{"compound": "MgHgBa2O4", "space_group": "#123", "method": "DFT-PBEsol", "unit-cell volume [Å³]": 146.1, "number of atoms in the cell": 8}
{"compound": "TlBiTe2", "space_group": "R3m", "method": "DFT-HSE06", "unit-cell volume (hexagonal axes) [Å³]": 432.1, "number of formula units Z": 3, "volume per atom [Å³]": 36.01}
{"compound": "BeRb2H4", "space_group": "#62", "method": "r2SCANh", "unit-cell volume (Z = 4) [Å³]": 462.8}
{"compound": "CsGaO2", "space_group": "P-62c", "method": "DFT-r2SCAN", "unit-cell volume [Å³]": 533.0, "number of atoms in the cell": 24, "volume per atom [Å³]": 22.21}